Ti2NbS6 (C2/m, monoclinic) by r2SCAN+rVV10 => density of electronic states at ε_F 0.34 per eV per atom
In2GaAlP4 (Cm, monoclinic) by GGA-PBEsol => volume per atom 22.8 Å^3/atom
orthorhombic ReO2 by r²SCAN => u_rms(Re) along a at 298 K 0.040 Å, root mean square displacement (RMSD) of Re along the crystallographic b axis at 298 K 0.039 Å, rms displacement of Re along c at 298 K 0.039 Å, u_rms(O) along a at 298 K 0.063 Å, root mean square displacement (RMSD) of O along the crystallographic b axis at 298 K 0.061 Å, rms displacement of O along c at 298 K 0.057 Å
Dy3Ni13B2 (P6/mmm) by r²SCAN => root-mean-square displacement of Dy along one axis at 0 K 0.033 Å, root-mean-square displacement of Ni along one axis at 0 K 0.041 Å, root-mean-square displacement of B along one axis at 0 K 0.058 Å